Simulation summary

Within ensemble Monte Carlo (on r2SCAN's valleys corrected by HSE06), monoclinic Ga2S3 is found to have a relative decrease in electron velocity between the peak-velocity field and twice that field of 36 %, a maximum electron drift velocity of 1.39 10⁷ cm/s, a field required for 90% of maximum electron velocity of 60 kV/cm, a longitudinal electron mobility (∥ E, Monte Carlo) of 270 cm2/V·s, a threshold field Eth for peak electron velocity of 81 kV/cm and an average electron energy at 100 kV/cm of 0.238 eV.